Calculated properties

Q: What does r2SCAN give for tetragonal ordered Mg0.4Zn0.6S (#119)?
A: The theoretical smallest direct gap is 3.106 eV.

Q: What does CAM-B3LYP give for CsRb2BiF6 (R3)?
A: The theoretical smallest direct gap is 9.243 eV, the shear modulus (Hill average) is 9.32 GPa, the Young's modulus (Hill average) is 24.67 GPa, the elastic constant C11 is 43.30 GPa, the elastic constant C12 is 24.12 GPa and the elastic constant C13 is 16.85 GPa.

Task: estimate the LDA result for CaAlSiN3 (P21).
Answer: theoretical smallest direct gap 3.250 eV
Measurements on CaAlSiN3 (Cmc21) find an optical gap of 5.3 eV (powder, absorption edge, approximate, diffuse reflection).

Task: estimate the GW (G0W0 from PBE) result for InAlS3 (R3c) (+2% biaxial strain in the (0001) plane).
Answer: theoretical smallest direct gap 2.458 eV

Task: estimate the HISS result for the monoclinic calcium yttrium silver sulfide CaYAgS3 (100) surface (#11) (14.6 Å thick layer).
Answer: theoretical smallest direct gap 2.208 eV

Task: estimate the HSE06 result for kesterite copper zinc tin sulfide.
Answer: theoretical smallest direct gap 1.484 eV

Q: What does HSE06 give for rhombohedral In2Al2P3As (#160) (+2% uniaxial deformation along [0001])?
A: The theoretical smallest direct gap is 1.558 eV.

Q: What does r2SCAN give for orthorhombic sodium antimonate (NaSbO3) (#63)?
A: The theoretical smallest direct gap is 1.608 eV.
In experiments on NaSbO3 (ilmenite, R-3), the band gap is 3.6 eV.

Task: estimate the HISS result for tetragonal K4H3F (#139).
Answer: theoretical smallest direct gap 5.297 eV

Q: What does HSE06 give for rhombohedral barium gold arsenide Ba2AuAs (#160)?
A: The theoretical smallest direct gap is 1.193 eV.

Task: estimate the HSE03 result for trigonal magnesium mercury zinc selenide MgHgZn2Se4 (#156).
Answer: theoretical smallest direct gap 1.138 eV and hole mass (harmonic mean over directions) 0.327 m_e

Q: What does DD-RSH-CAM give for CaSnSeO6 (P312)?
A: The theoretical smallest direct gap is 6.382 eV.